First-principles data

When a triclinic Ge4SeS3(1-12) slab in P-1 (terminated by SeS over 2 S) is calculated with r2SCAN+rVV10, the calculated surface bandgap E_g is 1.24 eV.

We ran r2SCAN+rVV10 on Sb4Te3 in R-3m and found that its percent a-axis strain at 1% volumetric strain is 0.14 and its percentage change in lattice constant c for a volume change of 1% is 0.71.

When monoclinic FeCr7N8 in P2/m is calculated with r2SCAN, the maximum atomic magnetic moment μ_max is 3.56 μB, the magnetic polarization J is 0.00 T and the min(E_non-FM) − E_FM is -219 meV per magnetic atom.

We ran r2SCAN on B6P3AsSb2 in Cm and found that its cell parameter a is 11.25 Å, its b is 3.400 Å and its lattice constant c is 9.677 Å.

We ran r2SCAN on Y12Cu6Bi in Im-3 and found that its DOS at the Fermi level is 0.86 per eV per atom.

When triclinic Fr3SbH2 in P-1 is calculated with r2SCAN+rVV10, the average QTAIM charge of Fr is 0.70 e, the average QTAIM charge of Sb is -0.94 e and the average QTAIM charge of H is -0.59 e.

When hafnium aluminum lanthanum oxynitride glass (Al/(Hf+Al+La) = 0.18, La/(Hf+Al+La) = 0.08, N/(N+O) = 0.25) is calculated with r2SCAN+rVV10 (remark: a learned potential made the glass), the density is 8.514 g/cm3, the modulus of elasticity is 144 GPa, the average cation coordination number is 5.80, the average bond length is 2.120 Å and the per-atom formation energy is -3.11 eV atom⁻¹.

When trigonal CdZn5O6 in P31m is calculated with PBEsol, the lowest q = 0 optical phonon frequency ν_opt (minus sign if imaginary) is 78.94 cm⁻¹, the average κ_L at 300 K is 15.20 W m⁻¹ K⁻¹, the κ_ph(300 K) perpendicular to the c axis is 14.68 W m⁻¹ K⁻¹, the phonon thermal conductivity along the c-axis at 300 K is 16.24 W m⁻¹ K⁻¹ and the average lattice thermal conductivity of the isotopically pure crystal at 300 K is 16.14 W m⁻¹ K⁻¹.

We ran r2SCAN+U on triclinic Nb3V(PO4)6 in P1 and found that its electron m* at 20° relative to [01−1] is 6.4 m_e, its electron effective mass perpendicular to the bc plane is 6.7 m_e and its electron effective mass in a direction tilted 12 degrees from the c axis is 8.0 m_e.

We ran r2SCAN with HSE06 band edges on Va_Sc in double perovskite Sr2ScSbO6 in P2_1/c and found that its emission FWHM at 300 K for electron capture in charge state -2 is 0.72 eV.

We ran r2SCAN with HSE06 band edges on Va_H in monoclinic CaB12H12 in C2/c (site 8f at 0.23 0.46 0.4, in equilibrium with the phases into which the crystal would decompose) (remark: further charges may be stable) and found that its defect formation energy of the +1 charge state for E_F at the valence band edge is -0.91 eV, its defect formation energy of the 0 charge state for E_F at the valence band edge is 1.70 eV and its defect formation energy of the -1 charge state for E_F at the valence band edge is 6.71 eV.

When tetragonal LiUO2(PO4)·4H2O in P4/n is calculated with r2SCAN+rVV10, the rms vibrational amplitude of lithium along a single axis at T = 298 K is 0.148 Å, the rms vibrational amplitude of uranium along a single axis at T = 298 K is 0.096 Å, the rms vibrational amplitude of hydrogen along a single axis at T = 298 K is 0.191 Å, the rms vibrational amplitude of phosphorus along a single axis at T = 298 K is 0.100 Å and the rms vibrational amplitude of oxygen along a single axis at T = 298 K is 0.138 Å.

When tetragonal Ca2Pd5Au2In in P4/mbm is calculated with r2SCAN, the Drude plasma energy ħΩ_p is 3.51 eV, the rms Fermi velocity ⟨v_F²⟩^(1/2) is 5.32 ×10⁵ m/s, the λ × ρ_0 is 23.8 ×10⁻¹⁶ Ω m², the lowest Drude plasma frequency is 2.66 eV, the largest principal plasma frequency is 4.77 eV and the ρ_0λ along the best axis is 14.3 ×10⁻¹⁶ Ω m².

We ran r2SCAN+rVV10 on a cubic HgCd3Te4(210) slab in P-43m (terminated by Hg (out of HgCd) over a half layer of Te, a half layer of Cd and 2 Te, from the bulk band edges) and found that its surface electron affinity χ is 4.46 eV.

When orthorhombic In5As3Se3 in Pmm2 is calculated with r2SCAN with spin–orbit coupling (remark: The undoped crystal's own electrons and holes change the coefficient by 10 μV/K or more up to 10¹⁹ per cm³ at 600 K and up to 10¹⁹ at 900 K, and the second set's often at heavier doping and lower temperature too. Those values, of which some even have their sign reversed, hang on the gap, and on giving electrons and holes the same relaxation time. r2SCAN usually makes a gap too narrow. HSE06 gives these bands a gap of 0.85 eV), the undoped electrical conductivity over relaxation time along the a axis at 300 K is 0.00080 ×10¹⁸ per Ω m s, the undoped electrical conductivity over relaxation time along the a axis at 600 K is 0.11 ×10¹⁸ per Ω m s, the undoped electrical conductivity over relaxation time along the a axis at 900 K is 0.65 ×10¹⁸ per Ω m s, the σ_b/τ (undoped, 300 K) is 0.00056 ×10¹⁸ per Ω m s, the σ_b/τ (undoped, 600 K) is 0.078 ×10¹⁸ per Ω m s and the σ_b/τ (undoped, 900 K) is 0.46 ×10¹⁸ per Ω m s.

When orthorhombic Cs2LiGeCl5 in Cmc2_1 is calculated with r2SCAN+rVV10, the energy above hull (E_hull) is 61 meV atom⁻¹, the atomisation energy per atom is 3.35 eV atom⁻¹ and the density is 3.20 g/cm3.